## Ba2CaBi2 in Pnma
r2SCAN+rVV10, harmonic results
upper edge divided by lower edge of the lowest-frequency gap in the r2SCAN phonon spectrum (set to 1 without a gap): 1.22
r2SCAN ZPE: 16.0 meV/atom
harmonic vibrational entropy at 298 K from r2SCAN: 255.0 J/(mol K)

## tetragonal ordered Mg$_{0.5}$Hg$_{0.25}$Cd$_{0.25}$Se in I$\bar{4}$2m
r2SCAN+rVV10, harmonic results
upper edge divided by lower edge of the lowest-frequency gap in the r2SCAN phonon spectrum (set to 1 without a gap): 1.36
r2SCAN ZPE: 28.4 meV/atom
harmonic vibrational entropy at 298 K from r2SCAN: 78.8 J/(mol K)

## orthorhombic La$_3$Pd$_4$Zn$_4$ in Immm
r2SCAN, harmonic results
upper edge divided by lower edge of the lowest-frequency gap in the r2SCAN phonon spectrum (set to 1 without a gap): 1
r2SCAN ZPE: 20.2 meV/atom
harmonic vibrational entropy at 298 K from r2SCAN: 481 J/(mol K)

## L12 TiNi$_3$
r2SCAN, harmonic results
upper edge divided by lower edge of the lowest-frequency gap in the r2SCAN phonon spectrum (set to 1 without a gap): 1
r2SCAN ZPE: 39.4 meV/atom
harmonic vibrational entropy at 298 K from r2SCAN: 105.6 J/(mol K)
measured: TiNi3 (P63/mmc): standard entropy 104.6 J/(mol K) (298 K)

## tetragonal Y$_2$Ru in I4/mcm
r2SCAN, harmonic results
upper edge divided by lower edge of the lowest-frequency gap in the r2SCAN phonon spectrum (set to 1 without a gap): 1
r2SCAN ZPE: 21.5 meV/atom
harmonic vibrational entropy at 298 K from r2SCAN: 125.1 J/(mol K)

## tetragonal In$_2$PbTe in I$\bar{4}$2d
r2SCAN+rVV10, harmonic results
upper edge divided by lower edge of the lowest-frequency gap in the r2SCAN phonon spectrum (set to 1 without a gap): 1.09
r2SCAN ZPE: 17.4 meV/atom
harmonic vibrational entropy at 298 K from r2SCAN: 202.8 J/(mol K)

## cubic Hf$_4$BN$_3$ in Pm$\bar{3}$m
r2SCAN, harmonic results
upper edge divided by lower edge of the lowest-frequency gap in the r2SCAN phonon spectrum (set to 1 without a gap): 1.96
r2SCAN ZPE: 62.1 meV/atom
harmonic vibrational entropy at 298 K from r2SCAN: 173.6 J/(mol K)

## monoclinic Sr$_2$La$_2$O$_5$ in C2/c
r2SCAN, harmonic results
upper edge divided by lower edge of the lowest-frequency gap in the r2SCAN phonon spectrum (set to 1 without a gap): 1
r2SCAN ZPE: 43.2 meV/atom
harmonic vibrational entropy at 298 K from r2SCAN: 250.2 J/(mol K)

## tetragonal Ag$_2$WSe$_4$ in I$\bar{4}$2m, element: Ag
r2SCAN+rVV10, harmonic results
upper edge divided by lower edge of the lowest-frequency gap in the r2SCAN phonon spectrum (set to 1 without a gap): 1.15
r2SCAN ZPE: 25.7 meV/atom
harmonic vibrational entropy at 298 K from r2SCAN: 291.2 J/(mol K)
Ag phonon band center from r2SCAN: 92 cm-1
average Ag force constant (r2SCAN+vdW): 73 N/m
1D u$_{rms}$(Ag) at 0 K (r2SCAN): 0.0516 Å

## hexagonal BP in P6$_3$mc
r2SCAN, harmonic results
upper edge divided by lower edge of the lowest-frequency gap in the r2SCAN phonon spectrum (set to 1 without a gap): 1.26
r2SCAN ZPE: 102.5 meV/atom
harmonic vibrational entropy at 298 K from r2SCAN: 19.2 J/(mol K)
measured: BP (F-43m): standard entropy 27 J/(mol K)

## orthorhombic Zn$_2$CoMn$_9$N$_{12}$ in Fmmm
r2SCAN, harmonic results
upper edge divided by lower edge of the lowest-frequency gap in the r2SCAN phonon spectrum (set to 1 without a gap): 1.04
r2SCAN ZPE: 60.6 meV/atom
harmonic vibrational entropy at 298 K from r2SCAN: 449 J/(mol K)
volumetric heat capacity at 298 K in the harmonic approximation (r2SCAN): 3.66 MJ/(m³·K)

## Heusler Co$_2$FeGe in Fm$\bar{3}$m
r2SCAN, harmonic results
upper edge divided by lower edge of the lowest-frequency gap in the r2SCAN phonon spectrum (set to 1 without a gap): 1
r2SCAN ZPE: 39.2 meV/atom
harmonic vibrational entropy at 298 K from r2SCAN: 106.4 J/(mol K)

## orthorhombic La$_2$NiPt in Amm2
r2SCAN, harmonic results
upper edge divided by lower edge of the lowest-frequency gap in the r2SCAN phonon spectrum (set to 1 without a gap): 1
r2SCAN ZPE: 15.8 meV/atom
harmonic vibrational entropy at 298 K from r2SCAN: 196.8 J/(mol K)

## dmitryivanovite (CaAl$_2$O$_4$)
r2SCAN, harmonic results
upper edge divided by lower edge of the lowest-frequency gap in the r2SCAN phonon spectrum (set to 1 without a gap): 1.07
r2SCAN ZPE: 81.9 meV/atom
harmonic vibrational entropy at 298 K from r2SCAN: 112.7 J/(mol K)
measured: standard entropy 114 J/(mol K) (298 K)

## rhombohedral LiBiS$_2$ in R$\bar{3}$m
r2SCAN, harmonic results
upper edge divided by lower edge of the lowest-frequency gap in the r2SCAN phonon spectrum (set to 1 without a gap): 1
r2SCAN ZPE: 28.6 meV/atom
harmonic vibrational entropy at 298 K from r2SCAN: 145.6 J/(mol K)

## orthorhombic BaCuScS$_3$ in Cmcm
r2SCAN, harmonic results
upper edge divided by lower edge of the lowest-frequency gap in the r2SCAN phonon spectrum (set to 1 without a gap): 1
r2SCAN ZPE: 34.6 meV/atom
harmonic vibrational entropy at 298 K from r2SCAN: 190.8 J/(mol K)